PBEsol gives monoclinic Hg4SSe3 in No. 6 an elastic-constant Debye temperature TD of 147.2 K.

HSE06 predicts that rhombohedral CaZnGe2O6 in No. 148 has an elastic-constant Debye temperature TD of 524.2 K.

SevenNet-0 (machine-learned potential) gives CrMnAsP in Pm (1 + 1 superlattice) an elastic-constant Debye temperature TD of 418.2 K.

PBEsol predicts that orthorhombic In3GaAs2Sb2 in No. 25 has an elastic-constant Debye temperature TD of 224.3 K.

PBEsol gives orthorhombic Mo3Rh4Ir in No. 35 an elastic-constant Debye temperature TD of 448.0 K.

HSE06 gives trigonal VMoAs2 in No. 164 an elastic-constant Debye temperature TD of 520.7 K.

PET-OMat-S (machine-learned potential) predicts that orthorhombic HfTaSi in No. 62 has an elastic-constant Debye temperature TD of 342.6 K.

PET-OMat-S+D3(BJ) (machine-learned potential) predicts that tetragonal BeCdSnSiP4 in No. 82 has an elastic-constant Debye temperature TD of 389.6 K.

PBEsol gives orthorhombic Hf2Nb2CN3 in No. 65 an elastic-constant Debye temperature TD of 575.7 K.

PBEsol gives tetragonal SnZn4Se5 in No. 82 an elastic-constant Debye temperature TD of 133.7 K.

PBEsol gives orthorhombic MgGa2SiN4 in No. 25 an elastic-constant Debye temperature TD of 679.3 K.